First-principles data

r²SCAN predicts that LiMn2N3 in R-3m has a formation energy per atom of -0.4 eV per atom.